[PBEsol] BaAl2ZrO6 in #155: computed band gap = 3.08 eV
[r2SCAN+U] FeIn2O4 in I41/amd: nearest neighbours (Fe–O) = 2.07 Å, nearest neighbours (In–O) = 2.18 Å
[HISS+SOC] SnGe5Si2 in #35, +4.5% (001) biaxial strain: energy relative to the unstrained cell = 40.62 meV/atom, mean in-plane stress, positive in tension = 5.901 GPa
[HSE06] Rh8Ir2Pt in #12: computed band gap = 0.00 eV
[r2SCAN] (100)-oriented KAu3Sn3 surface in #59, 9.3 Å thick: work function = 3.86 eV
[r2SCAN+rVV10] PdZr6Cl15 in #229: permittivity at 633 nm (ε1) = 3.4, permittivity at 633 nm (ε2) = 2.4
[r2SCAN with HSE06 band edges] Ag10Si4O13 in P-1, B on Si's site, site 2i at 0.22 0.58 0.75, in equilibrium with the phases into which the crystal would decompose (remark: further charges may be stable): formation energy with Fermi level at valence band top (charge +1) = 1.44 eV, formation energy with Fermi level at valence band top (charge 0) = 0.62 eV, formation energy with Fermi level at valence band top (charge -1) = 1.39 eV
[r2SCAN+rVV10] I4/mcm Hf2Si(001) on Fm-3m NaI(100) (remark: this method failed a lab check: work of separation): work of separation = 0.706 J/m²
[LDA] Ga3Al3N4As2 in #156, neutral arsenic vacancy (VAs) (next to 3 Al and 1 Ga), relative to the pure elements, supercell of 36 atoms (remark: doubtful: it includes the strain energy of another functional's geometry): formation energy = -0.55 eV
[rev-vdW-DF2] Mg2SO4 in #13: formation energy = -1.67 eV per atom
[r2SCAN] BaSrAl2 in #38: interband ε2 (3 eV) = 8.1, interband ε2 (5 eV) = 3.8
[r2SCAN+rVV10] Na2TiCl6 in R-3: nearest neighbours (Ti–Cl) = 2.35 Å, nearest neighbours (Na–Cl) = 2.75 Å
[r2SCAN] Y6WO12 in #148: bulk modulus = 156 GPa
[r2SCAN+U] SrUTaO6 in #163: volume = 15.6 Å³ per atom
[r2SCAN] Mg3NiPd12 in P4/mmm: volume = 14.9 Å³ per atom
[r2SCAN+U] Sr3Fe2TiO9 in #123: unscreened plasma energy of free electrons = 2.23 eV, least unscreened plasma energy over polarisations = 1.22 eV, sunlight absorbed by an opaque piece = 73 %, daylight through a 10 nm film = 70 %, width of hyperbolic range = 0.00 eV, mean interband ε2 from 800 to 2500 nm = 6.5
[r2SCAN] CaPdSeO6 in #149, absolute temperature 600 K: lattice thermal conductivity = 7.2 W/(m K), isotopically pure lattice thermal conductivity = 7.3 W/(m K), lattice thermal conductivity in 100 nm grains = 5.5 W/(m K), lattice thermal diffusivity = 2.3 mm²/s, isochoric heat capacity = 3.12 MJ/(m³ K), heat capacity weighted anharmonic linewidth percent of frequency = 1.5
[r2SCAN] TiVMo3 in #63: field gradient Vzz (Ti) = -0.78 ×10²¹ V/m², field gradient's asymmetry (Ti) = 0.28, quadrupole coupling size (Ti) = 4.66 MHz, highest NQR line (Ti) = 0.991 MHz, field gradient Vzz (V) = -0.67 ×10²¹ V/m², field gradient's asymmetry (V) = 0.54
[r2SCAN] Ta2Pt3S8 in #55: electronic permittivity = 10.3, ionic permittivity = 2.22, refractive index = 3.21, birefringence = 0.455, reflectance below the gap = 0.275, electronic polarisability = 48.5 Å³ per formula unit
[r2SCAN] quaternary Heusler CrFeCoGa in F-43m, (111) surface, ending in half a plane of Fe over Cr: work function = 4.02 eV
[HSE06] amorphous Al3O3N, Eu on Al's site, mean over sites (remark: this method missed its lab check in oxides; a learned potential made the glass; only 3 of 6 sites gave a value): vertical level above valence band (charge +1 to 0) = 2.10 eV, vertical level below conduction band (charge +1 to 0) = 2.68 eV
[r2SCAN+U] Ba2LaCo2TaO8 in #10: gap slope with pressure = -23.7 meV/GPa, computed gap slope with log volume = 3.34 eV, computed least direct gap slope with log volume = 3.06 eV, log moment slope with log volume = 0.18, hydrostatic bulk modulus = 141 GPa
[r2SCAN] FeNi4Pt in Cmmm: states at Fermi level with spin-orbit coupling = 0.69 per eV per atom, cohesive energy with spin-orbit coupling = 4.80 eV/atom
[HSEsol] Hg3Cd8SnS12 in #1: formation energy = -0.56 eV per atom